{"compound": "WN2", "space_group": "Fd-3m", "system": "interstitial H", "method": "HSE", "(+/0) level relative to the valence band maximum [eV]": 1.38, "(+/0) level's depth below the conduction band minimum [eV]": 0.00}
{"compound": "Au2GeSc", "space_group": "Cmcm", "method": "r²SCAN", "Vzz at the Sc nucleus [×10²¹ V/m²]": -0.79, "asymmetry parameter of the electric field gradient at Sc": 0.40, "magnitude of the Sc quadrupole coupling constant [MHz]": 4.18, "highest nuclear quadrupole resonance frequency of scandium [MHz]": 0.881, "Vzz at the Ge nucleus [×10²¹ V/m²]": 5.93, "asymmetry parameter of the electric field gradient at Ge": 0.66}
{"compound": "Bi2Ca2Se5", "space_group": "P-3m1", "system": "tin-for-bismuth substitution", "method": "r²SCAN+rVV10 with HSE06 band edges", "no. of unpaired e⁻ (charge +1)": 0.00, "no. of unpaired e⁻ (charge 0)": 1, "no. of unpaired e⁻ (charge -1)": 0.00}
{"compound": "monoclinic hafnia", "space_group": "P2_1/c", "system": "lutetium–strontium complex (Lu_{Hf}–Sr_{Hf})", "method": "r²SCAN", "remark": "the host may rearrange around Lu_Hf–Sr_Hf(-1); the host may rearrange around Sr_Hf(0)", "pairing energy (Lu_{Hf}′ + Sr_{Hf}^{×} → (Lu_{Hf}–Sr_{Hf})′, positive if bound) [eV]": 0.56}
{"compound": "Ni3NpRb2S6", "space_group": "Fmmm", "method": "r²SCAN", "Np local moment [μ_B]": 2.93}
{"compound": "phenakite-type GaLiO4Si", "method": "r²SCAN", "shear elastic modulus [GPa]": 43.7, "Young modulus [GPa]": 114, "Poisson's ratio σ": 0.31, "ρ [g cm⁻³]": 3.45, "bulk modulus of elasticity [GPa]": 97.8, "AU": 0.37}
{"compound": "Sr2Mg3H10", "space_group": "C2/m", "system": "electrons", "method": "r²SCAN with spin–orbit coupling", "peak τ-scaled power factor σS²/τ at 300 K [×10¹⁰ W/(m K² s)]": 7.0, "peak τ-scaled power factor σS²/τ at 600 K [×10¹⁰ W/(m K² s)]": 16, "peak τ-scaled power factor σS²/τ at 900 K [×10¹⁰ W/(m K² s)]": 26}
{"compound": "Ti2AlN(0001) (P6_3/mmc) on Sb2AsS2(20-1) (C2/m)", "method": "r²SCAN+rVV10", "shortest interfacial contact distance [angstrom]": 2.33, "interface dipole [eV]": 0.768}
{"compound": "Rh2SiY", "space_group": "P6_3/mmc", "method": "r²SCAN", "plasma energy ħω_p along a [eV]": 1.7, "plasma energy along the c axis [eV]": 4.9}
{"compound": "4H-silicon carbide", "system": "titanium–hydrogen complex (Ti_{Si}–H_{i})", "method": "r²SCAN", "pairing energy (Ti_{Si}^{×} + H_{i}^{•} → (Ti_{Si}–H_{i})^{•}, positive if bound) [eV]": 0.91, "pairing energy (Ti_{Si}^{×} + H_{i}′ → (Ti_{Si}–H_{i})′, positive if bound) [eV]": 0.74}
{"compound": "γ-tin(IV) nitride", "system": "tin self-interstitial", "method": "DD-RSH-CAM", "remark": "further charges may be stable", "(+/0) level relative to the valence band maximum [eV]": 1.66, "(+/0) level's depth below the conduction band minimum [eV]": 0.00}
{"compound": "NiP2RuSr", "space_group": "I-4m2", "method": "r²SCAN", "magnetization [T]": 0.070, "Fermi-level spin polarization [%]": 32}